Computed values

Ni9Fe2Mn in P-3m1, No. 164 was studied in revTPSS, where its magnetic moment equals 14.84 μB/formula unit. eskolaite (Cr2O3) was studied in WC (remark: other calculations of this phase find no net moment), where its magnetic moment equals 6.00 μB/formula unit. TlIn2Cl3 in Cmcm was studied in vdW-DF-cx, where its magnetic moment equals 0.00 μB/formula unit. Within PBEsol+SOC, BaSrLaRuO6 in R3 (remark: not the ground state) is found to have a magnetic moment of 2.98 μB/formula unit. Within WC, CuVTeSe in Pmm2 (remark: another spin order may be lower) is found to have a magnetic moment of 2.0 μB/formula unit. Mn2Zr Laves phase was studied in DFT (PBEsol) (remark: other calculations of this phase find no net moment), where its magnetic moment equals 0.95 μB/formula unit. MoBiO3 in P1, No. 1 was studied in r2SCAN+rVV10 (remark: the magnetic order is undecided), where its magnetic moment equals 0.1 μB/formula unit. Within r2SCAN meta-GGA, Nb4Ba3O12 in Im-3m, No. 229 is found to have a magnetic moment of 0.00 μB/formula unit. Within r2SCAN meta-GGA, RbFeO(SO4) in Pna21 is found to have a magnetic moment of 0.00 μB/formula unit. Within PW91, NbTiV2O8 in Imm2 (remark: another spin order may be lower) is found to have a magnetic moment of 2.99 μB/formula unit. Sc2GeTe in R-3m, No. 166 was studied in r2SCAN meta-GGA, where its magnetic moment equals 0.00 μB/formula unit. Within r2SCAN+rVV10, CsGdHgSe3 in Cmcm (remark: in its own antiferromagnetic order) is found to have a magnetic moment of 0.00 μB/formula unit. Cd3Hg2Se5 in R-3m, No. 166 was studied in r2SCAN+rVV10, where its magnetic moment equals 0.00 μB/formula unit. Within r2SCAN+U, U2Y5O12 in P1, No. 1 (remark: the magnetic order is undecided) is found to have a magnetic moment of 3.00 μB/formula unit. AlNi3Sc3 in Cmcm, No. 63 was studied in r2SCAN meta-GGA, where its magnetic moment equals 0.00 μB/formula unit. Within r2SCAN+rVV10, trigonal Ge4Sb2Te7 is found to have a magnetic moment of 0.00 μB/formula unit.